tantalum(V) oxide (P2/m, #10) was studied in r²SCAN, where its energy above hull equals 26 meV/atom, its cohesive energy equals 7.37 eV/atom, its density equals 8.34 g/cm³ and its formation energy with spin-orbit coupling equals -3.060 eV/atom. When Ta2O5 (phase not stated) is measured, the cohesive energy is 7.16 eV per atom (atomization enthalpy at 298 K, from measured heats, thermochemical cycle), the density is 8.2 g/cm³ (printed as specific gravity) and the formation enthalpy is -2091.6 kJ/mol (298 K).

C12H15NO5S (P21, #4) was studied in r2SCAN+rVV10, where its energy above hull equals 196 meV/atom, its cohesive energy equals 4.75 eV/atom and its density equals 1.54 g/cm³.

Within r2SCAN+rVV10, Cs3AgO2 (Pnnm, #58) is found to have an energy above hull of 23 meV/atom, a cohesive energy of 2.94 eV/atom and a density of 5.32 g/cm³.

Tl2AgPuCl6 (P21/c, #14) was studied in r2SCAN+U, where its energy above hull equals 30 meV/atom and its density equals 5.50 g/cm³.